DFT results

According to r2SCAN with HSE06 band edges, a carbon antisite on the nitrogen site in Ho2Si4CN6 (P21/c, #14) (site 4e at 0.46 0.71 0.99, in the growth that favours it most) has a formation energy with Fermi level in mid gap of 1.58 eV.